{"compound": "Ag2Zn2Ga7", "space_group": "C2/c", "method": "DFT-r2SCAN", "number of 4p electrons per gallium atom in filled states": 2.2, "occupied Ga 4p band center relative to the Fermi level [eV]": -3.63}
{"compound": "Au5Cd8", "space_group": "I-43m", "method": "DFT-r2SCAN", "number of 5d electrons per gold atom in filled states": 9.8, "occupied Au 5d band center relative to the Fermi level [eV]": -4.84, "number of 4d electrons per cadmium atom in filled states": 10, "occupied Cd 4d band center relative to the Fermi level [eV]": -9.55}
{"compound": "La6SiN4", "space_group": "Cmcm", "method": "DFT-r2SCAN", "number of 2p electrons per nitrogen atom in filled states": 4.0, "occupied N 2p band center relative to the Fermi level [eV]": -2.69}
{"compound": "GdYO2Se", "space_group": "P3m1", "method": "DFT-r2SCAN", "number of 5d electrons per gadolinium atom in filled states": 1.4, "centroid of the occupied Gd 5d PDOS (E_VBM = 0) [eV]": -3.38, "number of 4f electrons per gadolinium atom in filled states": 7.1, "centroid of the occupied Gd 4f PDOS (E_VBM = 0) [eV]": -3.78, "number of 4d electrons per yttrium atom in filled states": 1.4, "centroid of the occupied Y 4d PDOS (E_VBM = 0) [eV]": -3.33}
{"compound": "Cs4VTe4", "space_group": "P42/nmc", "method": "r2SCAN+rVV10", "number of 5p electrons per tellurium atom in filled states": 4.9, "centroid of the occupied Te 5p PDOS (E_VBM = 0) [eV]": -1.71}
{"compound": "ordered Rb0.75Li0.25TlBr2", "space_group": "C2/m", "method": "r2SCAN+rVV10", "number of 4p electrons per rubidium atom in filled states": 6.0, "centroid of the occupied Rb 4p PDOS (E_VBM = 0) [eV]": -9.50, "number of 6s electrons per thallium atom in filled states": 2.0, "centroid of the occupied Tl 6s PDOS (E_VBM = 0) [eV]": -3.49, "number of 6p electrons per thallium atom in filled states": 0.8, "number of 4p electrons per bromine atom in filled states": 5.6}
{"compound": "ScNi4Bi", "space_group": "F-43m", "method": "DFT-r2SCAN", "number of 6p electrons per bismuth atom in filled states": 3.6, "occupied Bi 6p band center relative to the Fermi level [eV]": -4.52}
{"compound": "Y3RhPt", "space_group": "P21/c", "method": "DFT-r2SCAN", "number of 4d electrons per yttrium atom in filled states": 1.9, "occupied Y 4d band center relative to the Fermi level [eV]": -2.21, "number of 4d electrons per rhodium atom in filled states": 8.5, "occupied Rh 4d band center relative to the Fermi level [eV]": -2.56, "number of 5d electrons per platinum atom in filled states": 9.0, "occupied Pt 5d band center relative to the Fermi level [eV]": -3.64}